Simulation summary

PBE+U run on potassium manganese vanadium oxide (KMnV2O7) (P2/c) finished: cell volume (22 atoms) = 284.9 Å³
DFT-PBE run on ytterbium zinc aluminum hydride (YbZnAlH) (P4/nmm) finished: unit-cell volume = 125.0 Å³, number of atoms in the cell = 8
DFT (r2SCAN) run on tin molybdenum oxide (SnMoO4) (I4_1md) (remark: not the ground state) finished: unit cell volume = 282.6 Å³, number of atoms in the cell = 24, volume per atom = 11.78 Å³
DFT (r2SCAN) run on manganese arsenide (MnAs) (P6_3/mmc) finished: volume of the unit cell = 85.68 Å³, number of atoms in the cell = 4
revTPSS run on ordered In0.5Al0.5P0.5Sb0.5 (P3m1) finished: volume of the conventional unit cell = 108.6 Å³, number of atoms in the cell = 4, volume per atom = 27.14 Å³
DFT-PBE run on Ag-Cu-In compound AgCuIn4 (I422) finished: cell volume (Z = 2) = 262.9 Å³, volume per atom = 21.91 Å³
DFT (r2SCAN) run on L12 Ni3Pd finished: unit cell volume = 47.00 Å³, number of atoms in the cell = 4
DFT (r2SCAN) run on Cd2AsAt (I-42d) finished: unit cell volume = 562.5 Å³, number of atoms in the cell = 16, volume per atom = 35.16 Å³
DFT (r2SCAN) run on Al15BN16 (P3m1) finished: unit cell volume (32 atoms) = 323.5 Å³, volume per atom = 10.11 Å³
SevenNet-l3i5 (machine-learned potential) run on Ta2AuNiCu2In2 (P-4m2) (remark: doubtful: it relaxed to a cell whose proportions differ from the given one's by over 8%) finished: volume of the unit cell (8 atoms) = 128.3 Å³
r2SCAN+rVV10 run on LaYScAlO6 (R3) finished: volume of the unit cell (hexagonal axes) = 369.5 Å³, number of atoms in the cell = 30
RPBE run on YRe2SiC (Cmcm) finished: unit cell volume = 317.7 Å³, number of atoms in the cell = 20